Q: What does DFT-r2SCAN give for Cr2VSe4 (space group C2/m)?
A: The dE_g/dP is -17.7 meV/GPa, the calculated band gap volume deformation potential is 1.18 eV, the calculated direct-gap volume deformation potential a_V is 1.16 eV, the d(log moment)/d(log volume) is 0.44 and the bulk modulus (K) is 66.7 GPa.

Q: What does DFT-r2SCAN give for Fe2Si3 (space group Pbcn)?
A: The atomic volume is 12 Å³ per atom.

Task: estimate the N12 result for a neutral Ru antisite on the Ta site in TiTaRu6 (space group P4/mmm) (32-atom cell, μ_i = μ_i(pure element)) (remark: doubtful: it includes the strain energy of another functional's geometry).
Answer: energy of formation 0.9 eV

Q: What does DFT-r2SCAN give for Mg3Cu2Ga4 (space group C2/m)?
A: The mean Bader charge on magnesium atoms is 1.60 e, the mean Bader charge on copper atoms is -0.88 e and the mean Bader charge on gallium atoms is -0.76 e.

Task: estimate the DFT-PBEsol result for La2TiNbGe2 (space group P-4m2) (+1% biaxial strain parallel to (001)).
Answer: lowest optical-branch frequency at the BZ center (negative for an imaginary mode) 73.71 1/cm

Task: estimate the DFT-r2SCAN result for MnFeIr6 (space group P4/mmm).
Answer: optical dielectric constant (real part, 633 nm) -15 and imaginary part of the dielectric function at 633 nm 39

Q: What does DFT-r2SCAN give for MnCu5Au2 (space group I4/mmm)?
A: The atomic volume is 13 Å³ per atom.

Q: What does r²SCAN with HSE06 band edges give for Co on Cu's site in CuGa2AsS2 (space group I-4m2) (remark: further charges may be stable)?
A: The number of unpaired electrons (q = +1) is 3 and the number of unpaired electrons (q = 0) is 2.

Task: estimate the r²SCAN+SOC result for AuSbSn (space group P4/nmm).
Answer: atomic volume 25 Å³ per atom

Task: estimate the DFT-r2SCAN result for Sc4CoRu2Ga (space group R-3m).
Answer: 11 component of the elastic stiffness tensor in Voigt notation 185 GPa, 12 component of the elastic stiffness tensor in Voigt notation 91.0 GPa, 13 component of the elastic stiffness tensor in Voigt notation 81.1 GPa, 33 component of the elastic stiffness tensor in Voigt notation 202 GPa, 44 component of the elastic stiffness tensor in Voigt notation 46.3 GPa and 14 component of the elastic stiffness tensor in Voigt notation -11.8 GPa

Q: What does DFT-r2SCAN give for Nb2Ru5GaB2 (space group P4/mbm)?
A: The 11 component of the elastic stiffness tensor in Voigt notation is 462 GPa, the 12 component of the elastic stiffness tensor in Voigt notation is 194 GPa, the 13 component of the elastic stiffness tensor in Voigt notation is 181 GPa, the 33 component of the elastic stiffness tensor in Voigt notation is 466 GPa, the 44 component of the elastic stiffness tensor in Voigt notation is 147 GPa and the 66 component of the elastic stiffness tensor in Voigt notation is 161 GPa.

Q: What does r²SCAN+rVV10 give for Ac2NI3 (space group C2/m)?
A: The E_f is -1.8 eV atom⁻¹.

Q: What does DFT-PBEsol give for Ca3Mg2Cu2As4 (space group P-3m1) (remark: without LO-TO splitting)?
A: The highest phonon wavenumber at q = 0 (without LO–TO splitting) is 303 1/cm.

Task: estimate the PBEsol+DMFT result for ReFeB2 (space group Amm2) (using the MnFeB2 cell parameters).
Answer: calculated energy gap 0.0 eV

Task: estimate the r²SCAN with HSE06 band edges result for Cl replacing O in Li2O2 (lithium peroxide) (space group P-62m) (Wyckoff position 2e at (0, 0, 0.31), chemical potentials fixed by the host's decomposition products).
Answer: E_f(q = +1, E_F = E_VBM) 1.93 eV, E_f(q = 0, E_F = E_VBM) 2.96 eV and E_f(q = -1, E_F = E_VBM) 4.50 eV

Q: What does MS2 give for Cl replacing O (5-fold site) in LaTiNO2 (space group I212121) (Cl doping level: 25%)?
A: The net magnetic moment of the simulation cell (spin only) is 1 μB and the max. atomic spin moment m_s is 0.483 μB.